Calculated properties

[PET-OMat-S (machine-learned potential)] manganese palladium platinum oxide MnPd2PtO6 [Cmmm] (remark: without LO-TO splitting): highest Γ-point phonon frequency = 680 cm⁻¹
[r2SCAN] silicon(IV) oxide [P1]: static ε_r = 3.3 [measured: SiO2 (amorphous): static permittivity 3.9 (298 K)]
[r²SCAN+rVV10] NaNp2Cl8 [P-1]: effective mass of electrons = 14.00 m_e
[r2SCAN] vanadium platinum boride V3PtB4 [Pmmm]: shear modulus μ = 164 GPa, E-modulus = 410 GPa, Poisson's ratio ν = 0.25, density ρ = 8.63 g/cm3, modulus of hydrostatic compression = 273 GPa, universal elastic anisotropy index = 0.44